When TaRb2SI5 in I4mm (keeping the Rb2TaSBr5 lattice) is calculated with DFT-HSE06, the mean distance to the nearest neighbour is 2.864 Å and the mean distance from the I site to its first shell of neighbours is 2.789 Å.

We ran DFT-r2SCAN on gamma-AlTi (shear strain of +4.5% between the [110] and [001] directions) and found that its mean distance to the nearest neighbour is 2.778 Å, its shortest distance from Ti to its first shell of neighbours is 2.778 Å and its longest distance from Ti to its first shell of neighbours is 2.906 Å.

We ran r²SCAN+rVV10 with HSE06 band edges on Cmcm YBO3(100) on I-42d CuGaSe2(103) and found that its valence offset (film less substrate) is -2.50 eV and its conduction offset (film less substrate) is 3.25 eV.

When Al4N3P in Pm ((001) in-plane biaxial strain of +3%) is calculated with HISS, the theoretical band gap is 2.17 eV.